DFT results

According to MACE-MPA-0 (machine-learned potential), monoclinic MgHgS$_{2}$ (space group C2/m) has a cell volume of 181.2 Å³ and a number of formula units Z of 2.
According to GGA-PBEsol, tetragonal Ti$_{8}$CoPd$_{3}$ (space group P4/mmm) has a cell volume (12 atoms) of 181.3 Å³.